DFT results

Crystal & Space group & System & measured & Method & Remark & Result \\
\hline
PtSe2(0001) (P-3m1)/CaTe(100) (Fm-3m) interface & - & - & - & r2SCAN+rVV10 & - & shortest distance across the interface 3.43 Å; interfacial dipole 0.479 eV \\
Hf2(CN2)N2 & P-3m1 & (01-11) surface & - & r2SCAN+rVV10 & - & surface ionisation energy 5.75 eV \\
GaP on Si(001) with C incorporated on Si sites at the interface & - & incorporated dose: 1.69x10^14 at/cm2 & - & HSE06 & - & energy of segregation from the silicon interior to the interface -0.38 eV; band line-up shift (GaP minus Si) 0.03 eV \\
Ba4PtTi2O10 & Cmce & - & - & r2SCAN & without LO-TO splitting & highest optical phonon frequency at Γ 804 1/cm \\
triclinic CuSe6Y3 & #2 & - & - & HSE06 & doubtful & calculated direct band gap 0.542 eV \\
monoclinic CsRbS2SnTe & #12 & at T = 300 K & - & r2SCAN+rVV10 & - & cubic-to-harmonic force ratio in percent at classical thermal displacements 22; four-phonon scattering as a percentage of all scattering of heat-carrying phonons 22; 100 × κ_C/(κ_P + κ_C) 23 \\
orthorhombic As2Pt3 & #72 & - & - & r2SCAN & - & plasma energy ħω_p 3.62 eV; square root of the mean-square Fermi velocity 5.65 ×10⁵ m/s; product of electrical resistivity ρ and carrier mean free path λ 22.8 ×10⁻¹⁶ Ω m²; min. plasma freq. 3.29 eV; ħω_p (max) 3.83 eV; ρλ along the most favorable axis 19.6 ×10⁻¹⁶ Ω m² \\
tetragonal PtS & - & - & a = 3.47, c = 6.12 Å (cooperite) & vdW-DF-cx & - & lattice parameter a 3.476 Å; unit cell dimension c 6.118 Å \\
TaCoTe5 & Cmcm & sheet, 1 layer & - & HSE06 & - & calculated band gap 0.00 eV \\
LiClF & P-1 & - & - & r2SCAN+rVV10 & - & hole effective mass at 9° from the a axis 4.5 m_e; hole effective mass at 9° from the b axis 31 m_e \\
P4/nmm Ba2OTe(001) on Pmc21 AlInN2(100) [wurtzite (11-20)] & - & - & - & r2SCAN+rVV10 with HSE06 band edges & - & valence band offset E_v(Ba2OTe) − E_v(AlInN2) 0.26 eV; conduction band offset E_c(Ba2OTe) − E_c(AlInN2) 0.16 eV \\
tetragonal Fe8MnO16Zn3 & #115 & at T = 600 K & - & r2SCAN+U & - & lattice thermal conductivity 8.2 W/mK; k_L (no isotope scattering) 8.3 W/mK; lattice thermal conductivity at a grain size of 100 nm 4.9 W/mK; phonon thermal diffusivity D_ph 2.3 mm²/s; volumetric heat capacity at constant volume 3.57 MJ/(m³ K); anharmonic phonon linewidth as a percentage of phonon frequency (weighted by heat capacity) 4.4 \\
tetragonal AuF6Y & #128 & - & - & r2SCAN+rVV10 & - & volume 14.2 Å³/atom \\
CsOH & Pnma & Ba on Cs's site, in the growth that favours it most & - & r2SCAN with HSE06 band edges & - & formation energy (E_F = E_g/2) -0.11 eV \\
rhombohedral Ca4O6Rh & #167 & - & - & HSE06 & - & electronic contribution to the dielectric constant 4.54; n 2.13; optical birefringence 0.007; R (below E_g) 0.130; high-frequency polarizability α_∞ 17.9 Å³ per formula unit \\
LiNbO3-type FeO3Sc & #161 & at T = 300 K & - & r2SCAN+U & - & lattice thermal conductivity 12 W/mK; k_L (no isotope scattering) 12 W/mK; lattice thermal conductivity at a grain size of 100 nm 7.6 W/mK; phonon thermal diffusivity D_ph 4.2 mm²/s; volumetric heat capacity at constant volume 2.93 MJ/(m³ K); anharmonic phonon linewidth as a percentage of phonon frequency (weighted by heat capacity) 1.8 \\